{"formula": "2H-AuAlO2", "sg": "P63/mmc", "xc": "r2SCAN", "formation energy from the elements [eV atom⁻¹]": -2.08}
{"formula": "Ba2Mg5Zn5", "sg": "Pmmm", "xc": "r2SCAN", "formation energy from the elements [eV atom⁻¹]": -0.15}
{"formula": "Rb2Cr2UO10", "sg": "P-1", "xc": "r2SCAN", "formation energy from the elements [eV atom⁻¹]": -2.38}
{"formula": "TiPt3Li2", "sg": "Cmmm", "xc": "LDA", "formation energy from the elements [eV atom⁻¹]": -0.80}
{"formula": "La11Ag9Au4", "sg": "Cmmm", "xc": "r2SCAN", "formation energy from the elements [eV atom⁻¹]": -0.45}
{"formula": "Hf2CuAl3", "sg": "Cm", "xc": "r2SCAN", "formation energy from the elements [eV atom⁻¹]": -0.45}
{"formula": "Mg4YSe5", "sg": "I4/mmm", "xc": "MS0", "remark": "doubtful: it includes the strain energy of another functional's geometry", "formation energy from the elements [eV atom⁻¹]": -1.39}
{"formula": "Sr2YScAg4Zn4", "sg": "C2/m", "xc": "PBEsol", "formation energy from the elements [eV atom⁻¹]": -0.29}
{"formula": "Ta2O5 (tantalum pentoxide)", "sg": "C2/m", "experiment": "Ta2O5 (β): formation enthalpy -489 kcal/mol (powder, 298.15 K, combustion bomb calorimetry)", "xc": "r2SCAN", "formation energy from the elements [eV atom⁻¹]": -2.94}
{"formula": "Pd43Se6", "sg": "Cmm2", "xc": "r2SCAN+rVV10", "formation energy from the elements [eV atom⁻¹]": -0.07}
{"formula": "La3AcCu2O8", "sg": "P4mm", "xc": "r2SCAN", "formation energy from the elements [eV atom⁻¹]": -2.85}
{"formula": "WAu3", "sg": "Pmmn", "xc": "r2SCAN", "formation energy from the elements [eV atom⁻¹]": 0.55}